First-principles data

| compound | space group | theory | remark | result |
|---|---|---|---|---|
| Ca₂Bi₂O₇ (calcium bismuth oxide) | C2/m | r2SCAN+D3(BJ) | - | conventional cell volume (Z = 2) 378.7 Å³ |
| HgMg₂ZnSeTe₃ | Amm2 | PET-MAD-S 1.6 (machine-learned potential) | - | cell volume V 496.9 Å³; number of formula units Z 2; volume per atom 31.05 Å³ |
| Heusler Pd₂ZrIn | - | PBE0 | - | cell volume V (Z = 4) 284.3 Å³ |
| intermetallic Mn₃Co | Pmmm | GGA-PBEsol | doubtful | volume of the unit cell (Z = 1) 41.57 Å³ |
| Zr₃ReAl₃Si₂ (zirconium rhenium aluminum silicide) | P6̄2m | r²SCAN | - | unit cell volume 155.3 Å³; number of atoms in the cell 9 |
| ordered PbS₀.₅Te₀.₅ | P4/mmm | GGA-PBE | - | cell volume (4 atoms) 125.8 Å³ |
| intermetallic SrLa₂Au | P4mm | PET-OMat-S (machine-learned potential) | - | cell volume V (Z = 1) 138.3 Å³ |
| ordered Ga₀.₅Al₀.₅P | R3m | MS2 | - | volume of the unit cell (hexagonal axes) 243.3 Å³; number of atoms in the cell 12 |
| TeI4 | I41/amd | HSEsol | - | unit cell volume (80 atoms) 3428 Å³ |
| Sr-åkermanite (Sr₂MgSi₂O₇) | - | r²SCAN | - | volume of the conventional unit cell (Z = 2) 332.2 Å³; volume per atom 13.84 Å³ |
| Sb₂Te₃ | C2/m | rev-vdW-DF2 | - | unit cell volume 327.2 Å³; number of formula units Z 2 |
| Y4Ag2ZnGa | R-3m | HSE | - | volume of the conventional unit cell (hexagonal axes, Z = 3) 570.4 Å³ |
| AuInSSe | P4mm | GGA-PBEsol | - | unit-cell volume 165.1 Å³; number of atoms in the cell 8; volume per atom 20.63 Å³ |
| Sr₃CrGaO₆ (strontium chromium gallium oxide) | R3̄c | PBE+U | - | unit-cell volume (hexagonal axes) 897.6 Å³; number of atoms in the cell 66 |
| BeHg₃S₄ (beryllium mercury sulfide) | I4̄2m | HSE | - | volume of the unit cell (16 atoms) 357.2 Å³ |
| Li8TiO6 | R-3 | PET-OMAD-S (machine-learned potential) | - | cell volume (hexagonal axes) 367.5 Å³; number of atoms in the cell 45 |
| BeAg₂GeO₄ | I4̄ | GGA-PBEsol | - | volume of the unit cell (Z = 2) 186.4 Å³; volume per atom 11.65 Å³ |
| GaAlSb₂ (gallium aluminum antimonide) | R3m | r2SCAN+rVV10 | - | cell volume (hexagonal axes) 346.0 Å³; number of formula units Z 3; volume per atom 28.83 Å³ |
| Pt2TiO6 | P42/mnm | HSE | - | cell volume V 190.6 Å³; number of formula units Z 2 |
| perovskite KZnF₃ | - | GGA-PBEsol | - | volume of the unit cell 66.41 Å³; number of formula units Z 1; volume per atom 13.28 Å³ |
| intermetallic Ni₂RuAl₄ | R3m | GGA-PBEsol | - | conventional cell volume (hexagonal axes, 21 atoms) 282.1 Å³ |
| C40 TaSi₂ | P6₄22 | GGA-PBE | - | unit cell volume 131.3 Å³; number of atoms in the cell 9; volume per atom 14.59 Å³ |
| Hf₈C₃N₂ | C2/m | r²SCAN | - | volume of the unit cell (Z = 2) 384.8 Å³ |
| Cd4SeS3 | P-43m | PET-OMat-S (machine-learned potential) | - | unit-cell volume 216.4 Å³; number of atoms in the cell 8 |